First-principles data

With r²SCAN, we obtain for Hf3TiPt6Ni6 (space group Fmm2) a volume of the conventional unit cell of 904.5 Å³ and a number of formula units Z of 4. Calculations on CsErO2 (space group I-42d) with PBE0 yield a unit cell volume of 372.5 Å³ and a number of formula units Z of 4. With optB88-vdW, we obtain for CaTaN2 (space group R-3m) a cell volume (hexagonal axes) of 145.5 Å³, a number of atoms in the cell of 12 and a volume per atom of 12.12 Å³. Calculations on AgAuSn8 (space group C222) with PBEsol yield a unit-cell volume (20 atoms) of 498.7 Å³. With r²SCAN, we obtain for Li7Si2O6(AsO4) (space group Cm) a cell volume (Z = 2) of 398.0 Å³. Calculations on MgHfIrAl (space group F-43m) with r²SCAN yield a conventional cell volume of 260.6 Å³ and a number of atoms in the cell of 16. Calculations on Pd2SnPo (space group P-6m2) with r²SCAN yield a volume of the conventional unit cell of 87.84 Å³ and a number of formula units Z of 1. With PBE0, we obtain for BaCuTeF (space group P4/nmm) a unit cell volume of 185.9 Å³ and a number of atoms in the cell of 8. Calculations on Hf2TiSnS8 (space group P2/m) with PBE+D3(BJ) yield a unit cell volume (12 atoms) of 253.4 Å³. Calculations on cubic perovskite RbPaO3 with r2SCAN+rVV10 yield a volume of the conventional unit cell of 83.40 Å³ and a number of atoms in the cell of 5. With r2SCAN-L, we obtain for LuPt3Ge (space group P4mm) a unit cell volume of 94.88 Å³ and a number of formula units Z of 1. Calculations on cinnabar-type HgSe with r2SCAN+rVV10 yield a volume of the unit cell of 156.7 Å³ and a number of formula units Z of 3.